Task: estimate the r2SCAN+SOC result for a neutral missing Al atom (v_Al) (site 2 of 4) in Al2 As1 Ga2 N3 (P1) (32-atom cell, from the pure elements) (remark: doubtful: it includes the strain energy of another functional's geometry).
Answer: defect formation enthalpy ΔHf 5.16 eV